Calculations on triclinic GaV$_2$O$_5$ (P$\bar{1}$) with r2SCAN+U yield a distance to the next valence band of its spin of 0.05 eV.

Calculations on orthorhombic KNa$_4$FeO$_4$ (Pbca) with r2SCAN+U yield a distance to the next valence band of its spin of 0.00 eV.

With r2SCAN meta-GGA, we obtain for SrOsO3 (C2/m) a distance to the next valence band of its spin of 0.01 eV.

With r2SCAN meta-GGA, we obtain for rhombohedral LiOsO$_3$ (lithium osmate) (R$\bar{3}$c) a distance to the next valence band of its spin of 0.19 eV.

With r2SCAN meta-GGA, we obtain for SrPb2NpO6 (R3) a distance to the next valence band of its spin of 0.29 eV and a distance to the valence top of the other spin of 0.36 eV.

Calculations on tetragonal CuAsO$_4$ (I4$_1$md) with r2SCAN meta-GGA yield a distance to the next valence band of its spin of 0.01 eV.

With r2SCAN meta-GGA, we obtain for Pb4FeSb6S14 (P21/c) a distance to the next valence band of its spin of 0.53 eV.

With r2SCAN+U, we obtain for rhombohedral Tl$_2$CoGeO$_6$ (R3) a distance to the next valence band of its spin of 0.10 eV.

With r2SCAN meta-GGA, we obtain for rhombohedral RbNa$_2$PuF$_6$ (R3) a distance to the next valence band of its spin of 0.14 eV.

With r2SCAN+U+rVV10, we obtain for tetragonal VMoO$_5$ (vanadyl molybdate) (P4/n) a distance to the next valence band of its spin of 1.53 eV.

Calculations on MnTcO4Br (C2/m) with r2SCAN+U yield a distance to the next valence band of its spin of 0.02 eV.

Calculations on Mg2FeTaO6 (R3) with r2SCAN+U yield a distance to the next valence band of its spin of 0.00 eV.

Calculations on orthorhombic FrCoTiOF$_5$ (Imma) with r2SCAN+U yield a distance to the next valence band of its spin of 0.00 eV.

Calculations on trigonal CdNi$_2$Cl$_6$ (P$\bar{3}$1m) with r2SCAN+U+rVV10 yield a distance to the next valence band of its spin of 0.00 eV.

With r2SCAN+U, we obtain for monoclinic LiNiF$_4$ (C2/m) a distance to the next valence band of its spin of 0.14 eV.

Calculations on CsLaCuO3 (C2/m) with r2SCAN meta-GGA yield a distance to the next valence band of its spin of 0.00 eV.

With r2SCAN+U, we obtain for FeVO4·H2O (P-1) a distance to the next valence band of its spin of 0.03 eV.

With r2SCAN meta-GGA, we obtain for orthorhombic Yb$_3$B$_5$O$_{12}$ (Pmna) a distance to the next valence band of its spin of 0.00 eV and a distance to the valence top of the other spin of 0.27 eV.

Calculations on monoclinic Na$_2$ScMoO$_4$ (P2/m) with r2SCAN+U yield a distance to the next valence band of its spin of 0.04 eV.

With r2SCAN+U, we obtain for monoclinic Ba$_4$Fe$_2$WMoO$_{12}$ (C2) a distance to the next valence band of its spin of 0.00 eV.

Calculations on monoclinic CsMn(SeO$_4$)$_2$ (C2/m) with r2SCAN meta-GGA yield a distance to the next valence band of its spin of 1.04 eV.

Calculations on monoclinic CsKCuCl$_4$ (P2$_1$/m) with r2SCAN+rVV10 yield a distance to the next valence band of its spin of 0.01 eV.

With r2SCAN meta-GGA, we obtain for triclinic Cu$_3$(P$_2$O$_7$)$_2$ (P$\bar{1}$) a distance to the next valence band of its spin of 0.38 eV.

Calculations on TcP2O7 (P21) with r2SCAN meta-GGA yield a distance to the next valence band of its spin of 0.00 eV.

Calculations on CeGaSn2Cl8 (P-1) with r2SCAN+U yield a distance to the next valence band of its spin of 0.44 eV and a distance to the valence top of the other spin of 0.44 eV.

With r2SCAN meta-GGA, we obtain for triclinic CuMg$_2$WO$_6$ (P1) a distance to the next valence band of its spin of 0.34 eV.

With r2SCAN meta-GGA, we obtain for Ba6ZnRu2O12 (C2/m) a distance to the next valence band of its spin of 0.01 eV.

With r2SCAN meta-GGA, we obtain for monoclinic Rb$_2$CrF$_8$ (C2/m) a distance to the next valence band of its spin of 0.02 eV.

Calculations on Ni2MnO2(BO3) (Pbam) with r2SCAN+U yield a distance to the next valence band of its spin of 0.00 eV.

Calculations on Sr2CuRuO6 (C2/m) with r2SCAN meta-GGA yield a distance to the next valence band of its spin of 0.05 eV.

Calculations on KMnP (P4/nmm) with r2SCAN+rVV10 yield a distance to the next valence band of its spin of 0.00 eV.

Calculations on orthorhombic CuMgPdO$_4$ (Imma) with r2SCAN meta-GGA yield a distance to the next valence band of its spin of 0.00 eV.